According to GGA-PBEsol, Mg2HgGa [Fm-3m] has a volume of the conventional unit cell of 312.6 Å³ and a number of formula units Z of 4.
At the r²SCAN+rVV10 level, Li2TiCl6 [P-31m] shows a unit cell volume (Z = 1) of 189.2 Å³.
According to SCAN, InAl4PAs4 [R3m] has a cell volume (hexagonal axes, 30 atoms) of 699.0 Å³ and a volume per atom of 23.30 Å³.
According to LDA, K2MgGeO4 [I-4] has a volume of the conventional unit cell of 232.7 Å³ and a number of atoms in the cell of 16.
At the r²SCAN level, germanium disulphide (GeS2) [I-42d] shows a unit cell volume (Z = 4) of 289.3 Å³ and a volume per atom of 24.11 Å³.
According to LDA, Cu3SeF2 [Immm] has a unit cell volume (12 atoms) of 152.7 Å³ and a volume per atom of 12.72 Å³.
According to PET-OMAD-S (machine-learned potential), SrZn2N2 [P-3m1] has a cell volume of 65.81 Å³ and a number of formula units Z of 1.
According to GGA-PBEsol, SrZnGa2Sn [Imm2] has a unit-cell volume of 222.0 Å³ and a number of atoms in the cell of 10.
According to MACE-MPA-0 (machine-learned potential), Sr2TlInBr5Cl [P1] has a conventional cell volume (10 atoms) of 395.2 Å³ and a volume per atom of 39.52 Å³.
According to r²SCAN+D3(BJ), Ba3As2Bi [P-62m] has a volume of the unit cell of 466.5 Å³ and a number of formula units Z of 2.
At the LDA level, Ga4AlBAs6 [P3m1] shows a conventional cell volume of 250.2 Å³ and a number of formula units Z of 1.
At the HSE level, Ag3Mo3O9(AsO4) [P-1] shows a volume of the conventional unit cell (40 atoms) of 564.0 Å³.